{"compound": "ZrWN₂", "space_group": "P6̄m2, No. 187", "method": "HSE06", "DOS within ~0.4 eV of E_F [states/eV per atom]": 0.301}
{"compound": "Ba₄Mg₂RhCu", "space_group": "P6̄m2, No. 187", "method": "r2SCAN", "DOS within ~0.4 eV of E_F [states/eV per atom]": 0.830}